At the r2SCAN level, Cr4 Mo1 V5 [No. 123] shows a principal component of the electric field gradient at the molybdenum site of -1.71 ×10²¹ V/m², an electric field gradient asymmetry η at the molybdenum nucleus of 0.00, an absolute value of the nuclear quadrupole coupling constant of molybdenum of 0.911 MHz and a Mo NQR frequency ν_NQR (highest line) of 0.273 MHz.

At the r2SCAN level, Ba4Ru2WO12 [R3m] shows a principal component of the electric field gradient at the tungsten site of 12.2 ×10²¹ V/m² and an electric field gradient asymmetry η at the tungsten nucleus of 0.00.

According to r2SCAN, Ag4 Mg1 Sr2 Zn3 [No. 115] has a principal component of the electric field gradient at the strontium site of 1.67 ×10²¹ V/m², an electric field gradient asymmetry η at the strontium nucleus of 0.32, an absolute value of the nuclear quadrupole coupling constant of strontium of 12.3 MHz, a Sr NQR frequency ν_NQR (highest line) of 2.04 MHz, a principal component of the electric field gradient at the magnesium site of -0.19 ×10²¹ V/m² and an electric field gradient asymmetry η at the magnesium nucleus of 0.00.

At the r²SCAN+U+rVV10 level, Ba2NiBr6 [P21/c] shows a principal component of the electric field gradient at the barium site of 3.29 ×10²¹ V/m², an electric field gradient asymmetry η at the barium nucleus of 0.88, an absolute value of the nuclear quadrupole coupling constant of barium of 18.8 MHz, a Ba NQR frequency ν_NQR (highest line) of 10.5 MHz, a principal component of the electric field gradient at the nickel site of 2.71 ×10²¹ V/m² and an electric field gradient asymmetry η at the nickel nucleus of 0.79.